Computed values

ScTi2InC (space group P4/mmm)
functional: PBEsol+DMFT
electronic specific-heat coefficient γ: 9.535 mJ/(mol K²)

SnNi2BaSb (space group P4/nmm), (100) slab, t_film = 4.5 Å
functional: PBEsol+DMFT
electronic specific-heat coefficient γ: 17.430 mJ/(mol K²)